{"formula": "face-centered cubic nickel", "xc": "rSCAN", "volume of the unit cell (4 atoms) [Å³]": 42.05}
{"formula": "Cu2NiTi3O8", "sg": "No. 212", "xc": "r²SCAN+U", "cell volume [Å³]": 599.8, "number of formula units Z": 4}
{"formula": "RbAuS", "sg": "No. 63", "xc": "PET-OMat-S (machine-learned potential)", "remark": "doubtful: it relaxed to a cell whose proportions differ from the given one's by over 8%", "unit cell volume (12 atoms) [Å³]": 393.4}
{"formula": "YNi2", "sg": "No. 227", "xc": "r2SCAN meta-GGA", "cell volume V (24 atoms) [Å³]": 361.2, "volume per atom [Å³]": 15.05}